PET-MAD-S 1.6+D3(BJ) (machine-learned potential) gives trigonal InGaSb2 in P3m1, trigonal a unit cell volume of 125.8 Å³ and a number of formula units Z of 1.